DFT results

Crystal & Space group & Method & Vibrational entropy (50 K) [J/(mol K)] & Vibrational entropy (100 K) [J/(mol K)] & Vibrational entropy (200 K) [J/(mol K)] & Vibrational entropy (298 K) [J/(mol K)] & Vibrational entropy (600 K) [J/(mol K)] & Vibrational entropy (1000 K) [J/(mol K)] \\
\hline
Sr2HoRuO6 & P21/c & r2SCAN & 18 & 65 & 158 & 233 & 388 & 511 \\
PdP$_{2}$O$_{7}$ & P2$_{1}$/c, #14 & r2SCAN & 7 & 31 & 89 & 143 & 273 & 388 \\
magnesium fluoroborate (Mg(BF4)2) & C2/m, #12 & r2SCAN+rVV10 & 24 & 67 & 147 & 213 & 363 & 491 \\
CuAu-ordered Ga$_{0.5}$Al$_{0.5}$N & P-4m2, #115 & r2SCAN & 0.6 & 4.2 & 14.8 & 25.8 & 53.0 & 76.6 \\
Ca$_{5}$SnS$_{6}$ & C2/m, #12 & r2SCAN & 26 & 108 & 260 & 367 & 569 & 720 \\
In$_{2}$AlMoO$_{6}$ & R3, #146 & r2SCAN+U & 8 & 37 & 109 & 176 & 325 & 446 \\
ZrGeTeSe$_{3}$ & Cmc2$_{1}$, #36 & r2SCAN+rVV10 & 28.2 & 81.6 & 165.0 & 220.8 & 322.2 & 398.4 \\
MgAs$_{2}$ & I4$_{1}$22, #98 & r2SCAN & 11.4 & 33.3 & 71.7 & 98.4 & 148.8 & 186.6 \\